DFT results

Q: What does r2SCAN+D3(BJ) give for BiAlSe (No. 11) (+2.4% uniaxial strain along [010], other dimensions held)?
A: The lowest zone-center optical phonon frequency (negative if imaginary) is 50.30 1/cm.

Q: What does PET-OMAD-S (machine-learned potential) give for Au2B (No. 58) (on the lattice of Pt2B)?
A: The lowest zone-center optical phonon frequency (negative if imaginary) is -56.80 1/cm.

Task: estimate the r2SCAN+D4 result for CaBa2Na3P2Sb (No. 38).
Answer: lowest zone-center optical phonon frequency (negative if imaginary) 62.57 1/cm, one-third of the trace of the high-frequency dielectric tensor 7.705 and orientationally averaged refractive index in the long-wavelength limit 2.776

Task: estimate the HSE06 result for SrBaFr2F6 (No. 225).
Answer: lowest zone-center optical phonon frequency (negative if imaginary) -62.63 1/cm

Task: estimate the r2SCAN result for CuBC4N4 (P-43m) (-1.2% biaxial strain in the (111) plane).
Answer: lowest zone-center optical phonon frequency (negative if imaginary) 74.26 1/cm, one-third of the trace of the high-frequency dielectric tensor 3.137, orientationally averaged refractive index in the long-wavelength limit 1.771 and birefringence n∥ − n⊥ relative to the optic axis 0.020

Q: What does r2SCAN give for BeTe (P42/mnm)?
A: The lowest zone-center optical phonon frequency (negative if imaginary) is 23.93 1/cm, the average κL at 300 K is 26.96 W/(m K), the κ_lat ⊥ c at 300 K is 21.24 W/(m K), the c-axis component of the lattice thermal conductivity tensor at 300 K is 38.40 W/(m K) and the orientation-averaged phonon thermal conductivity at 300 K for isotopically pure material is 32.88 W/(m K).

Q: What does HSE06+D3 give for InSiTe3 (P-31m) (-2.4% uniaxial strain along [1-100])?
A: The lowest zone-center optical phonon frequency (negative if imaginary) is 34.42 1/cm.

Task: estimate the HSE06 result for Cu3Ir2Pt (No. 187) (+0.75% biaxial strain in the (0001) plane).
Answer: lowest zone-center optical phonon frequency (negative if imaginary) 39.44 1/cm

Q: What does SevenNet-l3i5 (machine-learned potential) give for AgTi2 (No. 139) (-1.5% uniaxial strain along [001], other dimensions held)?
A: The lowest zone-center optical phonon frequency (negative if imaginary) is 110.8 1/cm.

Q: What does PBEsol give for PtAuRuTi (No. 47)?
A: The lowest zone-center optical phonon frequency (negative if imaginary) is 94.60 1/cm, the electron-phonon coupling constant λ is 0.327 and the average distance an electron travels between collisions at 300 K is 5.820 nm.

Task: estimate the LDA result for CdRb2Cl2Br2 (No. 139).
Answer: lowest zone-center optical phonon frequency (negative if imaginary) 43.89 1/cm

Q: What does rev-vdW-DF2 give for TaS2 (No. 166) (+4.5% shear strain between [11-20] and [1-100])?
A: The lowest zone-center optical phonon frequency (negative if imaginary) is 217.7 1/cm.

Q: What does PBEsol give for CuPd2In3 (P-3m1)?
A: The lowest zone-center optical phonon frequency (negative if imaginary) is 56.34 1/cm.

Q: What does vdW-DF3-opt2 give for K2GaBiO4 (P2/m)?
A: The lowest zone-center optical phonon frequency (negative if imaginary) is -73.21 1/cm.

Q: What does PBEsol give for Zn3Cu4 (No. 139)?
A: The lowest zone-center optical phonon frequency (negative if imaginary) is 89.65 1/cm.

Task: estimate the r2SCAN result for CuAu-ordered InCuS2 (No. 115).
Answer: lowest zone-center optical phonon frequency (negative if imaginary) 66.34 1/cm

Q: What does r2SCAN give for MoGdN3 (No. 63)?
A: The lowest zone-center optical phonon frequency (negative if imaginary) is 86.14 1/cm.

Task: estimate the r2SCAN result for InLaO3 (No. 194) (-3% uniaxial strain along [11-20]).
Answer: lowest zone-center optical phonon frequency (negative if imaginary) 68.45 1/cm, one-third of the trace of the high-frequency dielectric tensor 4.175 and orientationally averaged refractive index in the long-wavelength limit 2.043

Q: What does MACE-MPA-0 (machine-learned potential) give for In2RuFeSc2 (No. 38)?
A: The lowest zone-center optical phonon frequency (negative if imaginary) is 83.45 1/cm.

Task: estimate the HSEsol result for Ag2RuSc3 (No. 123) (+2% uniaxial strain along [001]).
Answer: lowest zone-center optical phonon frequency (negative if imaginary) 78.10 1/cm

Task: estimate the GFN1-xTB (tight binding) result for AlIn5P6 (No. 156).
Answer: lowest zone-center optical phonon frequency (negative if imaginary) 30.84 1/cm

Q: What does r2SCAN give for ZnMgSe2 (No. 31)?
A: The lowest zone-center optical phonon frequency (negative if imaginary) is 51.03 1/cm.

Q: What does HSE06 give for Zn2Cd2CaTe5 (No. 160) (+1.5% uniaxial strain along [0001], other dimensions held)?
A: The lowest zone-center optical phonon frequency (negative if imaginary) is 15.86 1/cm.

Q: What does Stillinger-Weber (force field) give for Cd4HgS5 (No. 82)?
A: The lowest zone-center optical phonon frequency (negative if imaginary) is 100.7 1/cm.